DFT results

| formula | space group | theory | spacing between the uppermost valence band and the next one of like spin [eV] |
|---|---|---|---|
| Li2PaIrO6 | R-3 | r²SCAN | 0.26 |